DFT results

Crystal, Space group, Method, Remark, Result
rhombohedral CrCoF6, #148, HISS, -, net magnetic moment 1.00 μB per formula unit
LiMn2AsS, P4mm, r²SCAN, -, net magnetic moment 0.00 μB per formula unit
K2ZnSiO4, I-4, r2SCANh, -, total magnetic moment 0.00 μB per formula unit
rhombohedral KSbCrO4, #148, PBE+U, another spin order may be lower, total spin moment 3.00 μB per formula unit
hexagonal FrRbS, #194, rev-vdW-DF2, -, magnetic moment 0.00 μB/formula unit
monoclinic NbV3O8, #12, r²SCAN, another spin order may be lower, magnetic moment 4.00 μB per formula unit
cubic Ca8La12Fe8AgC12Sb7, #225, r²SCAN, -, total magnetic moment 0.00 μB/formula unit
cubic Zr6PdIn, #200, r²SCAN, -, net magnetic moment 0.4 μB/formula unit
monoclinic Rb2Zn2O3, #12, HSE06, -, total magnetic moment 0.00 μB per formula unit
monoclinic BaMg3Si4O12, #5, r²SCAN, -, total magnetic moment per formula unit 0.00 μB
tetragonal Hf5Co4Pd, #123, r2SCAN+rVV10, other calculations of this phase find no net moment, magnetic moment 3.94 μB per formula unit
cubic perovskite cesium strontium fluoride, -, r²SCAN, -, magnetic moment 0.00 μB/formula unit
triclinic Cu2Ti3Nb2O12, #2, HSE06, -, total magnetic moment 0.00 μB/formula unit
tetragonal BaYTa2N5, #123, HSEsol, -, net moment 0.00 μB/formula unit
monoclinic VW8O25, #11, r²SCAN, -, total magnetic moment 1.49 μB per formula unit
rhombohedral Cd5Te4S, #160, HSE06+D3, -, net moment 0.00 μB/formula unit
cubic Fe4GaAl3, #229, PBEsol, -, magnetic moment per formula unit 2.70 μB
WTi3O8, C222, PW91, another spin order may be lower, total magnetic moment 1.39 μB per formula unit
trigonal CsTaB6O12, #163, r2SCAN+rVV10, -, net magnetic moment 0.00 μB per formula unit
tetragonal NbVCo2, #123, r²SCAN, -, total spin moment per formula unit 3.86 μB
monoclinic HfTiVSe6, #8, r2SCAN+D3(BJ), another spin order may be lower, net moment 1.29 μB/formula unit
orthorhombic TlVO3 (thallium metavanadate), #57, HSE06, -, net magnetic moment per f.u. 0.00 μ_B
tetragonal BaTa7O9, #123, r²SCAN, -, total spin moment per formula unit 0.00 μB
Cs3CoBr5, I4/mcm, HSE06, -, total magnetic moment per formula unit 3.00 μB